Simulation summary

## RuAu [P4/nmm, #129], lattice parameters set to NiAu values
AM05 results
DOS within ~0.2 eV of E_F: 0.903 states/eV per atom
⟨v_F⟩: 3.725 10⁵ m/s

## TlHgBr3 [Pm-3m, #221]
LAK results
DOS within ~0.2 eV of E_F: 0.135 states/eV per atom

## SnSb3 [R-3m, #166], +2% strain along the [11-20] axis, no transverse cell relaxation
TASK results
DOS within ~0.2 eV of E_F: 0.261 states/eV per atom

## Ag3In [Pmmn]
LDA results
DOS within ~0.2 eV of E_F: 0.312 states/eV per atom

## TiV3C2N2 [I4/mmm, #139], lattice parameters set to TiNb3C2N2 values
r2SCAN+SOC results
DOS within ~0.2 eV of E_F: 0.810 states/eV per atom

## Fe7Co2 [P-3m1, #164], biaxial ε_∥ = +1.5%, (0001) plane
HSE06 results
DOS within ~0.2 eV of E_F: 0.247 states/eV per atom
spin polarization around the Fermi energy: -33.72 %
maximum spin magnetic moment on a single atom: 2.943 μB

## FeCoPt2Ni2 [P-6m2], at 6 GPa
PBEsol results
DOS within ~0.2 eV of E_F: 0.834 states/eV per atom
spin polarization around the Fermi energy: -64.22 %
maximum spin magnetic moment on a single atom: 2.837 μB

## Zr4N3 [Cmmm, #65]
rMS-RPBEl results
DOS within ~0.2 eV of E_F: 0.377 states/eV per atom

## YRhCuZn [F-43m], on the lattice of YRhPdZn
PBEsol results
DOS within ~0.2 eV of E_F: 0.572 states/eV per atom
⟨v_F⟩: 5.649 10⁵ m/s

## Ti2TaVC2 [Cm]
AM05 results
DOS within ~0.2 eV of E_F: 0.740 states/eV per atom

## YZrCu [P4/nmm, #129]
HSE06 results
DOS within ~0.2 eV of E_F: 0.532 states/eV per atom

## RuPt2AgAl2 [P-4m2, #115]
r²SCAN results
DOS within ~0.2 eV of E_F: 0.627 states/eV per atom
unscreened plasma energy averaged over polarisation directions: 3.157 eV
ω_p (basal plane): 3.546 eV
ħω_p,c: 2.179 eV
ρ × λ (directional average): 18.99 10⁻¹⁶ Ω m²
in-plane ρ_0 × λ (⊥ c): 15.11 10⁻¹⁶ Ω m²

## ScMo5 [Cmmm], (100) surface, 11.1 Å film
PBEsol results
DOS within ~0.2 eV of E_F: 0.840 states/eV per atom

## FeMn5 [P4/mmm], on the lattice of FeNi5
r²SCAN results
remark: doubtful: the cells may be in different spin or electronic states, so their differences needn't come from the stated change
DOS within ~0.2 eV of E_F: 1.043 states/eV per atom
spin polarization around the Fermi energy: 27.15 %
maximum spin magnetic moment on a single atom: 2.803 μB

## Pd6In2SnSb [P-6m2, #187], lattice parameters set to Ni6In2SnSb values
r2SCAN-L results
DOS within ~0.2 eV of E_F: 0.359 states/eV per atom

## Zr5Ge [P-62m, #189]
HSE06 results
DOS within ~0.2 eV of E_F: 0.709 states/eV per atom